First-principles data

* monoclinic Rb2CoPdF6 [#12]: r²SCAN+U net magnetic moment 0.00 μB per formula unit
* monoclinic CaNi2In2 [#12]: r2SCAN net moment 0.00 μB/formula unit
* Ta3B2 [P4/mbm]: PBE net magnetic moment 0.00 μB/formula unit
* orthorhombic K4NaAlO4 [#23]: r2SCAN total magnetic moment per formula unit 0.00 μB
* orthorhombic CrCl2 [#58]: BLYP (remark: it relaxed far from the starting structure; in its own antiferromagnetic order) total spin moment 0.00 μB/formula unit
* tetragonal PtSi [#140]: r2SCAN net magnetic moment 0.00 μB/formula unit
* rhombohedral ScFe2BiO6 [#146]: PBEsol (remark: other calculations of this phase find no net moment) total magnetic moment 6.0 μB per formula unit
* hexagonal Ca8Ni [#187]: r2SCAN total magnetic moment 0.00 μB/formula unit